Simulation summary

K3Na3PuI8 (R-3m) by r²SCAN+U → average atomic basin volume of potassium from Bader analysis 23.2 Å³, average atomic basin volume of sodium from Bader analysis 10.8 Å³, average atomic basin volume of plutonium from Bader analysis 26.6 Å³, average atomic basin volume of iodine from Bader analysis 59.2 Å³
SnGeO4 (I41md), H_i center by DD-RSH-CAM → (+1/0) level relative to the valence band maximum 4.35 eV, (+1/0) level's depth below the conduction band minimum 0.01 eV
cubic K3Sb (Fm-3m), V_Sb center by r²SCAN+rVV10 with HSE06 band edges → unpaired electron count at charge +2 1, unpaired electron count at charge +1 0.00
Cd2SnO4 (Pbam) by optB86b-vdW → E_f -1.5 eV/atom
YCo2Zn(11-20) surface (R3m), 4.0 Å thin film by DFT-HSE06 → mean density of states in a window of roughly ±0.2 eV centred on E_F 0.247 states/eV per atom, near-E_F spin polarization 45.61 %, largest single-site spin moment (m_max) 1.959 μB
RhPt3 (Pmmn) by DFT (LDA) → mean density of states in a window of roughly ±0.2 eV centred on E_F 2.000 states/eV per atom
Fr3NdSb2O6 (P-3m1) by DFT-r2SCAN (remark: 4f levels left out) → ΔE_hull 0.0 meV/atom, ρ 6.61 g/cm³, formation energy E_f calculated with spin–orbit coupling (SOC) -2.039 eV/atom
IrAuZn (P4/nmm) by DFT-r2SCAN → average atomic basin volume of iridium from Bader analysis 16.1 Å³, average atomic basin volume of gold from Bader analysis 18.5 Å³, average atomic basin volume of zinc from Bader analysis 10.8 Å³